First-principles data

BeF₂Li₂O in R3m | PBE0 | E_f: -3.0 eV atom⁻¹